Computed values

r²SCAN+rVV10 run on Cu2ZnSnS4(100) [I-4] with a W2B(001) [I4/mcm] overlayer finished: shortest interatomic distance across the interface = 2.47 angstrom, interface dipole Δ = 0.41 eV
r²SCAN with spin–orbit coupling run on Sn3(PO4)F3 (#146), hole transport finished: thermopower at 600 K for a doping level of 1e+18 cm⁻³ = 816 uV/K, thermopower at 600 K for a doping level of 1e+19 cm⁻³ = 618 uV/K, thermopower at 600 K for a doping level of 1e+20 cm⁻³ = 420 uV/K, thermopower at 600 K for a doping level of 1e+21 cm⁻³ = 221 uV/K
r²SCAN+SOC run on Hf3Ti3Ge2Si (P31m) finished: average DOS within approximately ±0.4 eV of the Fermi level = 0.559 states/eV per atom
r²SCAN+rVV10 run on Fr2SnAt2Cl2 (I4/mmm) finished: avg. Bader charge (Fr) = 0.83 e, avg. Bader charge (Sn) = 1.15 e, avg. Bader charge (At) = -0.65 e, avg. Bader charge (Cl) = -0.76 e
r2SCAN run on La2MnVO6 (P21/c) finished: net spin moment = 0.60 μ_B/atom
r2SCAN run on La2Cu3Si (Fmmm) (remark: metallic, and in good metals electrons carry most of the heat) finished: B/G ratio = 3.43, compressional wave velocity = 4.08 km s⁻¹, vt = 1.87 km s⁻¹, mean sound velocity vm = 2.11 km s⁻¹, Debye temperature = 227 K, κph,min = 0.57 W/m·K
r2SCAN run on NiAs-type CrSe finished: CIE 1976 lightness = 51, CIELAB a* = 15, colour coordinate b* = 6, CIELAB chroma = 16
r2SCAN run on Cu2Sn3 (P63/mmc) finished: number of 3d electrons per copper atom in filled states = 9.7, copper 3d band centre (filled states only, Fermi level at zero) = -3.60 eV, number of 5s electrons per tin atom in filled states = 1.6, tin 5s band centre (filled states only, Fermi level at zero) = -7.16 eV, number of 5p electrons per tin atom in filled states = 2.7, tin 5p band centre (filled states only, Fermi level at zero) = -3.54 eV